At the r²SCAN+rVV10 level, a-Ge₀.₁₁Sb₀.₁Te₀.₇₉ (remark: a learned potential made the glass) shows a volumetric mass density of 5.65 g/cc. At the r2SCAN level, tetragonal Ti₉ZnIn₂ (P4/mmm) shows a crystal density of 5.58 g/cc. According to r2SCAN, rhombohedral Sc₃AlO₆ (R3̄) has a crystal density of 3.90 g/cc, an energy relative to competing phases of -1 meV/atom and a cohesive energy per atom of 6.99 eV atom⁻¹. According to r2SCAN, half-Heusler MnIrSb (F4̄3m) has a crystal density of 10.72 g/cc, an energy relative to competing phases of 32 meV/atom, a cohesive energy per atom of 4.69 eV atom⁻¹ and a N(E_F) of 0.52 per eV per atom. According to r2SCAN, tetragonal YFe₂Co₂ (I4/mmm) has a crystal density of 7.00 g/cc. According to r²SCAN+rVV10, a-Al₀.₇₃Si₀.₂₇O₁.₆₃₅ (remark: a learned potential made the glass) has a volumetric mass density of 2.92 g/cc. At the r2SCAN level, tetragonal YSbO₄ (I4₁/amd) shows a crystal density of 5.172 g/cc, a mean nearest-neighbor separation of 1.946 angstrom, a cell parameter a of 7.227 angstrom, a lattice constant c of 6.753 angstrom and a mean distance d_avg of the 4 nearest atoms from the Sb site of 1.878 angstrom. At the r2SCAN level, orthorhombic Al₃BN₄ (Pmn2₁) shows a crystal density of 3.35 g/cc, an energy relative to competing phases of 172 meV/atom and a cohesive energy per atom of 5.91 eV atom⁻¹. According to r²SCAN+rVV10, orthorhombic Pt₂SnVSe₆ (Pnnm) has a crystal density of 7.82 g/cc, an energy relative to competing phases of 62 meV/atom, a cohesive energy per atom of 4.25 eV atom⁻¹ and a N(E_F) of 0.22 per eV per atom. According to r2SCAN, orthorhombic DyMoB₄ (Pbam) has a crystal density of 7.92 g/cc and an energy relative to competing phases of -42 meV/atom. According to r2SCAN, monoclinic TlH₅P₂O₈ (C2/c) has a crystal density of 3.56 g/cc. According to r2SCAN, hexagonal Co₇As (P6̄m2) has a crystal density of 9.13 g/cc, an energy relative to competing phases of 124 meV/atom, a cohesive energy per atom of 4.42 eV atom⁻¹ and a N(E_F) of 0.82 per eV per atom. According to r2SCAN, tetragonal LaMg₈Al₄ (I4/mmm) has a crystal density of 2.62 g/cc, an energy relative to competing phases of 55 meV/atom, a cohesive energy per atom of 2.56 eV atom⁻¹ and a N(E_F) of 0.34 per eV per atom. At the PBEsol level, hexagonal MnPtGe (P6₃/mmc) shows a crystal density of 12.35 g/cc, a mean nearest-neighbor separation of 2.559 angstrom, a cell parameter a of 4.280 angstrom, a lattice constant c of 5.467 angstrom and a mean distance d_avg of the 11 nearest atoms from the Pt site of 2.711 angstrom. At the r2SCAN level, orthorhombic Ti₄C (Cmmm) shows a crystal density of 4.47 g/cc, a cohesive energy per atom of 5.63 eV atom⁻¹ and a N(E_F) of 0.919 per eV per atom. At the r²SCAN+rVV10 level, Ag2CdSiSeS3 (Pc) shows a crystal density of 4.87 g/cc, an energy relative to competing phases of 16 meV/atom and a cohesive energy per atom of 3.57 eV atom⁻¹. At the r2SCAN level, tetragonal HfTiN₂ (P4/mmm) shows a crystal density of 9.90 g/cc, an energy relative to competing phases of 46 meV/atom, a cohesive energy per atom of 7.04 eV atom⁻¹ and a N(E_F) of 0.40 per eV per atom. At the r2SCAN level, monoclinic Ti₂GaSi (P2₁/c) shows a crystal density of 5.22 g/cc, an energy relative to competing phases of 12 meV/atom, a cohesive energy per atom of 4.89 eV atom⁻¹ and a N(E_F) of 0.59 per eV per atom. According to r²SCAN+rVV10, orthorhombic MgInBr₃ (Pnma) has a crystal density of 4.47 g/cc, an energy relative to competing phases of 4 meV/atom and a cohesive energy per atom of 3.10 eV atom⁻¹. According to r2SCAN, tetragonal Hf₃Os₂Sb₂ (I4/mmm) has a crystal density of 12.66 g/cc, an energy relative to competing phases of 125 meV/atom, a cohesive energy per atom of 6.29 eV atom⁻¹ and a N(E_F) of 0.31 per eV per atom. Measurements on LiRhGeO4 (spinel) find a density of 5.55 g/cm³ (X-ray density). At the r2SCAN level, LiRhGeO4 (Imma) shows a crystal density of 5.63 g/cc, an energy relative to competing phases of -58 meV/atom and a cohesive energy per atom of 4.86 eV atom⁻¹. According to r²SCAN+rVV10, FeIr4 (I4/m) has a crystal density of 19.94 g/cc, an energy relative to competing phases of 4 meV/atom, a cohesive energy per atom of 7.13 eV atom⁻¹ and a N(E_F) of 0.73 per eV per atom. According to r2SCAN, rhombohedral LiSr₃RuO₆ (R3̄c) has a crystal density of 5.21 g/cc, an energy relative to competing phases of -65 meV/atom and a cohesive energy per atom of 5.22 eV atom⁻¹. At the r2SCAN level, Rb8Sr6Lu6SnTe7O42 (R-3) shows a crystal density of 6.78 g/cc, an energy relative to competing phases of -3 meV/atom and a cohesive energy per atom of 4.95 eV atom⁻¹. According to vdW-DF3-opt2, tetragonal Hf₂NbTe₂ (I4/mmm) has a crystal density of 9.90 g/cc, an energy relative to competing phases of -27 meV/atom and a N(E_F) of 0.45 per eV per atom. According to PBEsol, orthorhombic ErWO₄ (Cmmm) has a crystal density of 8.940 g/cc, a mean nearest-neighbor separation of 1.987 angstrom, a cell parameter a of 6.835 angstrom, a b lattice parameter of 6.995 angstrom, a lattice constant c of 3.225 angstrom and a mean distance d_avg of the 6 nearest atoms from the Er site of 2.242 angstrom. According to r2SCAN, orthorhombic V₆ZnSn (Pmm2) has a crystal density of 6.88 g/cc, an energy relative to competing phases of 130 meV/atom, a cohesive energy per atom of 4.06 eV atom⁻¹ and a N(E_F) of 0.84 per eV per atom. At the r2SCAN level, trigonal MoW₂Ru₉ (P3̄m1) shows a crystal density of 13.52 g/cc, a mean nearest-neighbor separation of 2.708 angstrom, a cell parameter a of 5.417 angstrom, a lattice constant c of 6.638 angstrom and a mean distance d_avg of the 12 nearest atoms from the W site of 2.709 angstrom. At the a learned potential level, amorphous Si70Ta30 oxynitride with 19% N shows a density (d) of 3.941 g/cc, an atomic number density of 67.271 atoms/nm³ and an average cation coordination number of 4.284. At the r²SCAN+rVV10 level, monoclinic CdZn₂Te₃ (Cc) shows a crystal density of 5.75 g/cc, an energy relative to competing phases of 5 meV/atom and a cohesive energy per atom of 2.56 eV atom⁻¹. At the r²SCAN+rVV10 level, a-HfZrOxNy (Hf:Zr = 62:38, O:N = 53:47) (remark: a learned potential made the glass) shows a volumetric mass density of 8.34 g/cc. According to PBEsol, Ba3In2Sn2Br2 (P63/mmc) has a crystal density of 5.59 g/cc, an energy relative to competing phases of 31 meV/atom and a N(E_F) of 0.08 per eV per atom.